First-principles data

## Zn₄SSe₃ (space group Cm, #8)
HSE06 results
unit-cell volume (16 atoms): 357.6 Å³
volume per atom: 22.35 Å³